Computed values

1. tetragonal BaMg4B5 (P4/mmm, #123): r²SCAN cell volume V 970.2 Å³, number of atoms in the cell 60, volume per atom 16.17 Å³
2. L10 FeAu: LDA cell volume V 27.95 Å³, number of atoms in the cell 2
3. LiMgPdSn-type CrFeCoGa: PET-OMat-S (machine-learned potential) cell volume V 197.4 Å³, number of formula units Z 4, volume per atom 12.33 Å³
4. orthorhombic MgZnLa2In2 (Immm, #71): r²SCAN cell volume V 332.0 Å³, number of formula units Z 2
5. monoclinic BaP (C2/m, #12): r2SCAN+rVV10 cell volume V 244.2 Å³, number of formula units Z 4
6. chalcopyrite AgInSe2: MACE-MPA-0 (machine-learned potential) cell volume V 466.4 Å³, number of formula units Z 4
7. triclinic Sr15Ni16CrO48 (P1, #1): r2SCAN+U cell volume V 963.2 Å³, number of atoms in the cell 80
8. orthorhombic AuPt (Pmmn, #59): r²SCAN cell volume V (4 atoms) 65.52 Å³, volume per atom 16.38 Å³